First-principles data

Task: estimate the r2SCAN+rVV10 result for Al(SCN)S in C2/m, no. 12.
Answer: net magnetic moment 0.00 μB/formula unit

Task: estimate the DFT-PBE result for RhAl$_{2}$B in P6$_{3}$/mmc, no. 194.
Answer: total spin moment per formula unit 0.00 μB